First-principles data

Formula; Symmetry; Functional; Remark; Result
cubic RbNpO₃; Pm3̄m, no. 221; HSE06 hybrid DFT; -; calculated smallest direct band-gap energy E_g,dir 2.71 eV
Sm2TmIn3Te6; C2/m; HSE06 hybrid DFT; 4f levels left out; calculated smallest direct band-gap energy E_g,dir 0.93 eV
monoclinic ZnMnO₃; C2/m, no. 12; HSE06 hybrid DFT; -; calculated smallest direct band-gap energy E_g,dir 3.46 eV
orthorhombic Sr(OH)₂; Pnma, no. 62; HSEsol; -; calculated smallest direct band-gap energy E_g,dir 6.10 eV
monoclinic NdSm₃S₆; P2₁/m, no. 11; HSE06 hybrid DFT; 4f levels left out; calculated smallest direct band-gap energy E_g,dir 1.79 eV
orthorhombic OF₂; Aea2, no. 41; r2SCAN+rVV10; -; calculated smallest direct band-gap energy E_g,dir 3.45 eV
monoclinic Ba₂NpO₂(PO₄)₂; C2/m, no. 12; r2SCAN meta-GGA; -; "calculated smallest direct band-gap energy E_g,dir 1.46 eV; calculated E_gap with SO coupling 1.07 eV"
monoclinic NaP₃O₈; C2/m, no. 12; r2SCAN meta-GGA; -; calculated smallest direct band-gap energy E_g,dir 5.55 eV